DFT results

1. Ba2CaPd4Sb3 (P-4m2): r2SCAN+rVV10 electric field gradient V$_{zz}$ at Ba -4.61 ×10²¹ V/m², Ba-site field-gradient asymmetry parameter 0.97, unsigned quadrupole coupling constant (QCC) of Ba 26.3 MHz, highest nuclear quadrupole resonance frequency of barium 15.1 MHz, electric field gradient V$_{zz}$ at Ca 4.01 ×10²¹ V/m², Ca-site field-gradient asymmetry parameter 0.00
2. HfTe (P4/nmm), (001) face, Te termination above Hf: r2SCAN+rVV10 E$_{vac}$ − E$_F$ 3.5 eV